[DFT (PBE)] GeWO₅ (space group Pmma): unit cell volume (Z = 2) = 155.9 Å³
[DFT-LDA] WAg (space group Pm3̄m): unit cell volume (Z = 1) = 31.36 Å³, volume per atom = 15.68 Å³
[SevenNet-0 (machine-learned potential)] MoSiC2 (space group P-4m2): unit cell volume = 46.43 Å³, number of formula units Z = 1, volume per atom = 11.61 Å³
[r2SCAN+rVV10] Hg₃Cl₂ (space group I4/mmm): unit cell volume (Z = 2) = 316.6 Å³
[DFT (PBEsol)] BiCrO₃ (space group R32): unit cell volume (hexagonal axes, Z = 6) = 379.3 Å³
[r2SCAN meta-GGA] CoPtBe₂ (space group Fm3̄m): unit cell volume (16 atoms) = 161.0 Å³, volume per atom = 10.06 Å³
[r2SCAN+rVV10] K₂HfSe₃ (space group R3̄): unit cell volume (hexagonal axes, 36 atoms) = 1009 Å³
[r2SCAN meta-GGA] TiSi₂ (space group I4/mmm): unit cell volume (6 atoms) = 84.48 Å³
[r2SCAN+rVV10] La₃Sn₄ (space group Cmcm): unit cell volume = 868.6 Å³, number of formula units Z = 4
[r2SCAN meta-GGA] TbWO4Br (space group P-1): unit cell volume = 503.4 Å³, number of atoms in the cell = 28, volume per atom = 17.98 Å³
[DFT (PBEsol)] KSr₂AsI₂ (space group P6̄m2): unit cell volume (6 atoms) = 222.1 Å³, volume per atom = 37.02 Å³
[vdW-DF-cx] ordered Cd₀.₄Zn₀.₆Se₀.₆Te₀.₄ (space group R3m): unit cell volume (hexagonal axes, 30 atoms) = 842.0 Å³, volume per atom = 28.07 Å³
[MACE-MPA-0 (machine-learned potential)] ScInLa₂Se₆ (space group Pm): unit cell volume (10 atoms) = 285.4 Å³
[SevenNet-0 (machine-learned potential)] ordered Cd₀.₈Hg₀.₂S₀.₂Se₀.₂Te₀.₆ (space group Cm): unit cell volume (20 atoms) = 658.3 Å³
[DFT (PBEsol)] TiGe (space group P6₃/mmc): unit cell volume = 83.41 Å³, number of atoms in the cell = 4
[r2SCAN meta-GGA] TiTa2Ge6 (space group C222): unit cell volume (Z = 2) = 286.2 Å³, volume per atom = 15.90 Å³